DFT results

## MgUF6 (Fm-3m)
r²SCAN+U results
net magnetization: 0.2 μB per atom

## Pt5S4 (P21/c), (001) surface plane
r²SCAN+rVV10 results
specific surface energy: 0.9 J/m^2

## SrCO3 (strontium carbonate) (P21/m)
r2SCAN results
per-atom electron population of the occupied C(2p) states: 1.4
barycentre of the filled part of the C 2p band referenced to the valence band edge E_v: -6.00 eV
per-atom electron population of the occupied O(2p) states: 4.9
barycentre of the filled part of the O 2p band referenced to the valence band edge E_v: -3.13 eV

## TaPdRhAl (I4/mmm)
PBEsol results
average volume per atom: 14 A^3/atom

## HfSn2PtS8 (P3m1), +1.2% biaxial strain in the (0001) plane
HSE06 results
calculated min. direct gap: 2.259 eV
median optical transition energy: 5.461 eV

## CuAu2InO6 (C2/c)
r²SCAN + SOC results
remark: The undoped crystal's own electrons and holes change the coefficient by 10 μV/K or more up to 10¹⁹ per cm³ at 600 K and up to 10²⁰ at 900 K, and the second set's often at heavier doping and lower temperature too. Those values, of which some even have their sign reversed, hang on the gap, and on giving electrons and holes the same relaxation time. r2SCAN usually makes a gap too narrow. HSE06 gives these bands a gap of 1.81 eV; The holes are so heavy that they may hop rather than move in bands, which the calculation assumes
intrinsic σ/τ at 600 K: 0.017 ×10¹⁸ per Ω m s
intrinsic σ/τ at 900 K: 0.24 ×10¹⁸ per Ω m s

## Pd2NiIn (P4/mmm)
LDA results
density of states N(E) averaged over approximately E_F ± 0.2 eV: 1.030 states/eV per atom
Fermi velocity averaged over the Fermi surface: 2.695 10⁵ m/s
degree of spin polarisation around E_F: -17.64 %
maximum spin magnetic moment on a single atom: 0.203 μB

## Ba3Pt2Bi3 (Cmcm)
r²SCAN+rVV10 results
ρλ figure of merit along the worst transport axis: 56.0 ×10⁻¹⁶ Ω m²

## HfTiGe (P4/nmm), Hf-site Zr (Zr_Hf), 1 in 8
r²SCAN+SOC results
density of states N(E) averaged over approximately E_F ± 0.4 eV: 0.729 states/eV per atom

## AgCuHgSnS4 (I-4)
r2SCAN results
silver electric field gradient (V_zz): 1.46 ×10²¹ V/m²
asymmetry parameter of the electric field gradient at Ag: 0.00
copper electric field gradient (V_zz): -1.82 ×10²¹ V/m²
asymmetry parameter of the electric field gradient at Cu: 0.00
modulus of the copper nuclear quadrupole coupling e²Qq/h: 9.69 MHz
Cu NQR frequency ν_NQR (highest line): 4.85 MHz

## Cs2ZnSnTe4 (Cc)
r²SCAN+rVV10 results
bulk modulus B: 19 GPa

## Sc3AlSe3S3 (R3)
MS0 results
reciprocal of the direction-averaged inverse hole effective mass: 0.521 m_0